r2SCAN+rVV10 gives Ru-99 Mossbauer data on Cl6 Na1 Ru1 in #166 a ruthenium isomer shift referenced to metallic ruthenium of -0.12 mm/s, a Ru quadrupole coupling constant of 0.07 mm/s, a main component Vzz of the EFG tensor at Ru of 0.89 ×10²¹ V/m² and an asymmetry parameter of the electric field gradient at Ru of 0.00. r²SCAN gives Ru-99 Mossbauer data on Al2 Pd1 Ru1 in #225 a ruthenium isomer shift referenced to metallic ruthenium of -0.50 mm/s and a Ru quadrupole coupling constant of 0.00 mm/s. r²SCAN predicts that Ru-99 Mossbauer data on La1 O6 Ru1 Sr1 Zn1 in #7 has a ruthenium isomer shift referenced to metallic ruthenium of 0.04 mm/s, a Ru quadrupole coupling constant of -0.04 mm/s, a main component Vzz of the EFG tensor at Ru of -0.49 ×10²¹ V/m² and an asymmetry parameter of the electric field gradient at Ru of 0.40. r2SCAN+rVV10 predicts that Ru-99 Mossbauer data on Cs1 Ru1 S2 in #12 has a ruthenium isomer shift referenced to metallic ruthenium of -0.28 mm/s, a Ru quadrupole coupling constant of -1.08 mm/s, a main component Vzz of the EFG tensor at Ru of -13.9 ×10²¹ V/m² and an asymmetry parameter of the electric field gradient at Ru of 0.04. r²SCAN gives Ru-99 Mossbauer data on Ir2 Mn1 Ru1 in #139 a ruthenium isomer shift referenced to metallic ruthenium of -0.14 mm/s, a Ru quadrupole coupling constant of 0.02 mm/s, a main component Vzz of the EFG tensor at Ru of 0.21 ×10²¹ V/m² and an asymmetry parameter of the electric field gradient at Ru of 0.00. r²SCAN gives Ru-99 Mossbauer data on filled skutterudite SrRu₄P₁₂ a ruthenium isomer shift referenced to metallic ruthenium of -0.23 mm/s, a Ru quadrupole coupling constant of 0.66 mm/s, a main component Vzz of the EFG tensor at Ru of 8.47 ×10²¹ V/m² and an asymmetry parameter of the electric field gradient at Ru of 0.00. r²SCAN gives Ru-99 Mossbauer data on Ir1 Ru2 V5 in #139 a ruthenium isomer shift referenced to metallic ruthenium of 0.08 mm/s, a Ru quadrupole coupling constant of -0.04 mm/s, a main component Vzz of the EFG tensor at Ru of -0.46 ×10²¹ V/m² and an asymmetry parameter of the electric field gradient at Ru of 0.00. r²SCAN gives Ru-99 Mossbauer data on Mn1 Pt1 Ru1 Ta1 in #47 a ruthenium isomer shift referenced to metallic ruthenium of -0.16 mm/s. r²SCAN gives Ru-99 Mossbauer data on Ru1 Y1 Zn2 in #11 a ruthenium isomer shift referenced to metallic ruthenium of -0.25 mm/s, a Ru quadrupole coupling constant of 0.88 mm/s, a main component Vzz of the EFG tensor at Ru of 11.3 ×10²¹ V/m² and an asymmetry parameter of the electric field gradient at Ru of 0.36. r²SCAN gives the 99Ru Mössbauer spectrum of YRu2Al2B in P4/mmm a ruthenium isomer shift referenced to metallic ruthenium of -0.26 mm/s, a Ru quadrupole coupling constant of 0.44 mm/s, a main component Vzz of the EFG tensor at Ru of 5.63 ×10²¹ V/m² and an asymmetry parameter of the electric field gradient at Ru of 0.97. r²SCAN predicts that Ru-99 Mossbauer data on Ce2 Pb1 Ru2 in #65 has a ruthenium isomer shift referenced to metallic ruthenium of -0.09 mm/s, a Ru quadrupole coupling constant of -1.24 mm/s, a main component Vzz of the EFG tensor at Ru of -16.1 ×10²¹ V/m² and an asymmetry parameter of the electric field gradient at Ru of 0.32. r²SCAN predicts that the 99Ru Mössbauer spectrum of Hf6RuAs2 in P-62m has a ruthenium isomer shift referenced to metallic ruthenium of 0.30 mm/s, a Ru quadrupole coupling constant of 1.41 mm/s, a main component Vzz of the EFG tensor at Ru of 18.2 ×10²¹ V/m² and an asymmetry parameter of the electric field gradient at Ru of 0.00.